Simulation summary

We ran r2SCAN meta-GGA on CuBaTeO₆ (P312) and found that its lattice constant a is 5.140 Å, its lattice constant c is 5.784 Å, its density is 5.327 g/cm³, its mean distance to the nearest neighbour is 2.010 Å and its shortest distance between two atoms is 1.923 Å.
We ran r2SCAN meta-GGA on the (010) face of La₂Ca₃Si₄ (P2₁/c) (top layer CaLa, then Si) and found that its outer atoms move out from slab middle (Ca) is -0.08 Å and its outer atoms move out from slab middle (La) is -0.50 Å.
We ran r2SCAN meta-GGA on a random alloy of Ca₀.₂₅Ce₀.₇₅Rh₂ (Fd3̄m) and found that its mean nearest neighbour distances (Ca–Ca) is 3.17 Å, its mean nearest neighbour distances (Ca–Ce) is 3.26 Å, its mean nearest neighbour distances (Ca–Rh) is 3.14 Å, its mean nearest neighbour distances (Ce–Ce) is 3.28 Å and its mean nearest neighbour distances (Ce–Rh) is 3.12 Å.
We ran GFN1-xTB (tight binding) on In₃BP₄ (Amm2) and found that its lowest optical phonon at the zone centre (negative if imaginary) is -104.5 cm⁻¹.